{"formula": "RhSbSe", "sg": "P213", "xc": "DFT (r2SCAN)", "unit cell volume (12 atoms) [Å³]": 241.1, "volume per atom [Å³]": 20.09}
{"formula": "cubic double perovskite Sr₂ScTaO₆", "xc": "DFT (r2SCAN)", "unit cell volume (Z = 4) [Å³]": 530.0, "volume per atom [Å³]": 13.25}
{"formula": "Mg5Zn", "sg": "P4/mmm", "xc": "DFT (r2SCAN)", "unit cell volume [Å³]": 125.4, "number of atoms in the cell": 6}
{"formula": "monoclinic MnFe₇", "sg": "P2/m, monoclinic", "xc": "DFT-PBE", "unit cell volume (Z = 1) [Å³]": 91.48}